r2SCAN+rVV10 with HSE06 band edges run on I-42d AgInTe2(001)/I4/mmm CaO2(001) stack finished: valence offset (film less substrate) = 1.94 eV, conduction offset (film less substrate) = -2.37 eV
r2SCAN+rVV10 with HSE06 band edges run on F-43m ZnSe(100)/I4_1/a SrZnF4(001) stack finished: valence offset (film less substrate) = 5.63 eV, conduction offset (film less substrate) = 0.317 eV